Crystal, Space group, System, Method, Remark, Result
TiBr2Cl, Amm2, -, r2SCAN+U+rVV10, -, hole mass (along a) 1.0 m_e; hole mass (along b) 15 m_e; hole mass (along c) 39 m_e
C2H5CuINS, P31c, -, HSE06, -, theoretical least direct gap 2.57 eV; theoretical band gap with spin-orbit coupling 2.47 eV; theoretical least direct gap with spin-orbit coupling 2.47 eV
Fm-3m TaC(100) on P-3m1 HfSe2(0001), -, -, r2SCAN+rVV10 with HSE06 band edges, this method failed a lab check: a barrier's change between two metals on one substrate, electron barrier 0.17 eV; hole barrier 0.83 eV
Th3P4-type La3S4, -, -, r²SCAN, -, quadrupole coupling size (S) 2.47 MHz; highest NQR line (S) 1.23 MHz
UCs2O2Cl4, C2/m, at 300 kelvin, r2SCAN+rVV10, -, frequency below which heat is carried (50%) 26 cm-1
AcCsSeS, P2/m, -, r2SCAN+D3(BJ)-ATM, -, highest zone-centre vibration of the computed cell 220.2 cm⁻¹; energy of mixing from CsAcS2 and CsAcSe2 in the R-3m structure 8.695 meV/atom
CoMo2B2, Immm, "(011) facet, outermost layer a half layer of Co, subsurface MoB", r²SCAN, -, surface energy 3.77 J/m²
Zn3CaO4, Cm, -, r²SCAN, signs depend on the cell's orientation, piezoelectric strain coefficient (d11) -6.1 pC/N; piezoelectric strain coefficient (d12) 5.0 pC/N; piezoelectric strain coefficient (d13) 1.3 pC/N; piezoelectric strain coefficient (d15) -51.8 pC/N; piezoelectric strain coefficient (d24) 22.1 pC/N; piezoelectric strain coefficient (d26) 15.0 pC/N
CoMn2O4, I41/amd, -, r2SCAN+U, -, theoretical band gap 1.37 eV
ClO2SbF6, P2/c, -, r2SCAN+rVV10, -, hole mass (at 2° from a) 7.4 m_e; hole mass (along b) 21 m_e; hole mass (at 2° from the normal to the ab plane) 44 m_e
Ti4Co2N3, P4/mmm, -, isotropic Eliashberg theory in PBEsol, -, superconducting temperature by isotropic Eliashberg theory 1.1 K
1T-VTe2, -, -, LDA, doubtful, magnetocrystalline anisotropy (positive for an easy axis) -0.120 meV/atom; magnetocrystalline anisotropy per volume (positive for an easy axis) -0.775 MJ/m³
Pd2IrCoLa8, P2/m, -, r²SCAN, -, nearest neighbours (La–Co) 2.77 Å; nearest neighbours (La–Ir) 2.89 Å; nearest neighbours (La–Pd) 2.89 Å
TiCrPdO6, P42nm, -, r²SCAN, -, volume 10.2 Å³ per atom
Li2VCl4, Cmmm, -, r2SCAN+U, -, bulk modulus 27 GPa
NiScC2, Amm2, -, r²SCAN, without LO-TO splitting, top optical phonon 1388 cm⁻¹